Simulation summary

crystal  space group  system  theory  remark  result
monoclinic C5 Hf6  C2/m  -  phonons alone in r²SCAN, at 300 K  -  electron MFP at room temperature from r²SCAN 12.8 nm
MgSiAsP  I212121  electrons  r²SCAN + SOC  -  Seebeck coefficient at 900 K and a carrier concentration of 1e+18 cm⁻³ -552 μV K⁻¹; Seebeck coefficient at 900 K and a carrier concentration of 1e+19 cm⁻³ -358 μV K⁻¹; Seebeck coefficient at 900 K and a carrier concentration of 1e+20 cm⁻³ -192 μV K⁻¹; Seebeck coefficient at 900 K and a carrier concentration of 1e+21 cm⁻³ -83 μV K⁻¹
amorphous Ga2O3  -  N on O's site, mean over sites  HSE06  this method failed its lab check; a learned potential made the glass  (1+/0) level relative to the valence band maximum 1.84 eV; (1+/0) level's depth below the conduction band minimum 1.90 eV; (0/1-) level relative to the valence band maximum 1.91 eV; (0/1-) level's depth below the conduction band minimum 1.84 eV; (1+/1-) level relative to the valence band maximum 1.88 eV; (1+/1-) level's depth below the conduction band minimum 1.87 eV
Zn2SiSe4  I-4  temperature: 600, bands: hse06, carriers: holes, doping: 19  strained cells' levels (r²SCAN, without spin-orbit coupling)  -  hole deformation potential 1.9 eV
HfB12 (110) covered by Sn (101)  -  -  r²SCAN+rVV10  -  separation work 2.02 J m-2; minimum interfacial distance 2.32 Å; Φ(Sn) − Φ(HfB12) -0.0231 eV
rhombohedral Ga1 Rh4 Sn2 Y1  R-3m  -  r2SCAN  -  plasma frequency ωp 4.14 eV; Fermi velocity vF (rms) 4.76 ×10⁵ m/s; electrical resistivity times electron MFP 16.2 ×10⁻¹⁶ Ω m²; minimum plasma frequency 2.69 eV; largest principal plasma frequency 4.71 eV; figure of merit ρλ along the optimal transport axis 12.7 ×10⁻¹⁶ Ω m²
KHS3  P21  -  r2SCAN  -  conduction-band effective mass 1.90 m0
orthorhombic Cu1 Fe1 Y2  Amm2  -  r2SCAN  -  modulus of elasticity in shear 28.9 GPa; elastic modulus 75.6 GPa; ν 0.31; theoretical density 5.65 g/cm³; K 66.0 GPa; A^U 0.26